Simulation summary

## Ni1 O4 Ta1 [P2/c]
r²SCAN+U results
energy above the hull (EAH): 100 meV per atom
mass per unit volume: 8.10 g/cc
formation energy with SOC: -2.203 eV per atom

## C1 F4 [C2/c]
r²SCAN+rVV10 results
energy above the hull (EAH): 0.0 meV per atom
E_coh: 4.29 eV per atom
mass per unit volume: 2.46 g/cc

## Fr2 O7 P2 Sr1 [C2/c]
r2SCAN meta-GGA results
energy above the hull (EAH): 0.0 meV per atom
mass per unit volume: 5.47 g/cc
formation energy with SOC: -2.683 eV per atom

## Cl6 Hf1 Zn1 [P-31c]
r²SCAN+rVV10 results
energy above the hull (EAH): 0.0 meV per atom
E_coh: 3.92 eV per atom
mass per unit volume: 3.86 g/cc
formation energy with SOC: -1.888 eV per atom

## ordered K₂ZnGe₀.₅Si₀.₅ [Amm2]
r2SCAN meta-GGA results
energy above the hull (EAH): 0.0 meV per atom
E_coh: 2.01 eV per atom
mass per unit volume: 2.62 g/cc

## C₅H₃ClN₂O₂ [P2₁/c]
r²SCAN+rVV10 results
energy above the hull (EAH): 521 meV per atom
E_coh: 4.84 eV per atom
mass per unit volume: 1.81 g/cc

## CuMg5O6 [C2/m]
r2SCAN meta-GGA results
energy above the hull (EAH): 42 meV per atom
E_coh: 5.02 eV per atom
mass per unit volume: 4.16 g/cc

## Cu5 O13 Tl1 V3 [P-1]
r2SCAN meta-GGA results
energy above the hull (EAH): 12 meV per atom
E_coh: 4.92 eV per atom
mass per unit volume: 5.51 g/cc
formation energy with SOC: -1.614 eV per atom

## Br6 Cs1 Ge1 Pm1 [P312]
r²SCAN+rVV10 results
remark: 4f levels left out
energy above the hull (EAH): 70 meV per atom
mass per unit volume: 3.82 g/cc

## KCoMnCl6 [P1]
r²SCAN+U+rVV10 results
energy above the hull (EAH): 42 meV per atom
mass per unit volume: 2.62 g/cc

## Mg3 S2 Se1 [Immm]
r2SCAN meta-GGA results
energy above the hull (EAH): 15 meV per atom
E_coh: 3.86 eV per atom
mass per unit volume: 3.22 g/cc

## B2 Se7 Tl2 [C2/c]
r²SCAN+rVV10 results
energy above the hull (EAH): 0.0 meV per atom
E_coh: 3.56 eV per atom
mass per unit volume: 5.82 g/cc
formation energy with SOC: -0.243 eV per atom

## Br8 In3 Pb1 Tl3 [R-3m]
r²SCAN+rVV10 results
energy above the hull (EAH): 68 meV per atom
E_coh: 2.83 eV per atom
mass per unit volume: 5.30 g/cc
formation energy with SOC: -0.772 eV per atom

## F6 Re1 Sr1 [Fm-3m]
r2SCAN meta-GGA results
energy above the hull (EAH): 0.0 meV per atom
E_coh: 4.88 eV per atom
mass per unit volume: 3.87 g/cc
formation energy with SOC: -3.049 eV per atom

## As3 Ba8 Cl4 Rh1 [R-3m]
r²SCAN+rVV10 results
energy above the hull (EAH): 0.0 meV per atom
E_coh: 4.22 eV per atom
mass per unit volume: 4.64 g/cc

## SrTe2O5 [P21/c]
r2SCAN meta-GGA results
energy above the hull (EAH): 0.0 meV per atom
E_coh: 4.31 eV per atom
mass per unit volume: 4.66 g/cc
formation energy with SOC: -1.734 eV per atom

## Ga2 P6 Sr5 [Pbam]
r²SCAN+rVV10 results
energy above the hull (EAH): 18 meV per atom
E_coh: 3.96 eV per atom
mass per unit volume: 3.92 g/cc

## Au1 Sb1 Sr2 [Fm-3m]
r²SCAN+rVV10 results
energy above the hull (EAH): 16 meV per atom
E_coh: 3.68 eV per atom
mass per unit volume: 6.82 g/cc
formation energy with SOC: -1.035 eV per atom

## SrTa2S6 [C2/m]
r²SCAN+rVV10 results
energy above the hull (EAH): 101 meV per atom
E_coh: 5.42 eV per atom
mass per unit volume: 4.68 g/cc
formation energy with SOC: -1.299 eV per atom

## Br5 Mn1 Na1 [P-1]
r²SCAN+U+rVV10 results
energy above the hull (EAH): 133 meV per atom
mass per unit volume: 4.11 g/cc

## Li3Tb2DyS6 [C2/m]
r2SCAN meta-GGA results
remark: 4f levels left out
energy above the hull (EAH): 0.0 meV per atom
mass per unit volume: 4.68 g/cc

## SrVF7 [P21/m]
r2SCAN meta-GGA results
energy above the hull (EAH): 60 meV per atom
E_coh: 4.74 eV per atom
mass per unit volume: 4.09 g/cc

## AlVW2O8 [P2/c]
r²SCAN+U results
energy above the hull (EAH): 38 meV per atom
mass per unit volume: 7.63 g/cc

## Br6 Hg1 Sr1 Tl2 [R3]
r²SCAN+rVV10 results
energy above the hull (EAH): 80 meV per atom
E_coh: 2.84 eV per atom
mass per unit volume: 5.61 g/cc
formation energy with SOC: -1.170 eV per atom

## K2ErIO6 [R-3m]
r2SCAN meta-GGA results
remark: 4f levels left out
energy above the hull (EAH): 0.0 meV per atom
mass per unit volume: 5.06 g/cc
formation energy with SOC: -1.826 eV per atom

## K1 O8 P2 Pu1 [C2/m]
r²SCAN+U results
energy above the hull (EAH): 67 meV per atom
mass per unit volume: 4.12 g/cc

## Cr1 Hf1 O6 Sn1 [P-31c]
r²SCAN+U results
energy above the hull (EAH): 147 meV per atom
mass per unit volume: 7.37 g/cc
formation energy with SOC: -2.498 eV per atom

## ordered CuGa₀.₅Al₀.₅SeS [C2]
r2SCAN meta-GGA results
energy above the hull (EAH): 30 meV per atom
E_coh: 3.89 eV per atom
mass per unit volume: 4.62 g/cc

## ordered Sr₀.₃₇₅Ca₀.₆₂₅MnO₃ [P4/mmm]
r²SCAN+U results
energy above the hull (EAH): 44 meV per atom
mass per unit volume: 5.05 g/cc

## Tm6IO12 [R-3]
r2SCAN meta-GGA results
energy above the hull (EAH): 0.0 meV per atom
mass per unit volume: 8.90 g/cc
formation energy with SOC: -3.256 eV per atom

## MnZrTe3 [P21/m]
r²SCAN+rVV10 results
energy above the hull (EAH): 86 meV per atom
E_coh: 4.17 eV per atom
mass per unit volume: 6.58 g/cc
formation energy with SOC: -0.767 eV per atom

## Mn1 O8 S2 Sr1 [R-3]
r²SCAN+U results
energy above the hull (EAH): 23 meV per atom
mass per unit volume: 3.81 g/cc